Simulation summary

Within r²SCAN with HSE06 band edges, a $\mathrm{V_{Li}}$ center in MoLiRbO$_{4}$ (Cc) (at the chemical potential limit most favorable to the defect) is found to have a formation energy E$_{f}$ of the defect with charge +1 for a Fermi level at the top of the valence band of 1.55 eV, a formation energy E$_{f}$ of the defect with charge 0 for a Fermi level at the top of the valence band of 2.23 eV and a formation energy E$_{f}$ of the defect with charge -1 for a Fermi level at the top of the valence band of 3.94 eV.

Pd6Pt2Sn (C2/m) was studied in r2SCAN, where its elastic stiffness constant C$_{11}$ equals 236 GPa, its elastic stiffness constant C$_{12}$ equals 174 GPa, its elastic stiffness constant C$_{13}$ equals 178 GPa, its elastic stiffness constant C$_{22}$ equals 234 GPa, its elastic stiffness constant C$_{23}$ equals 172 GPa and its elastic stiffness constant C$_{33}$ equals 232 GPa.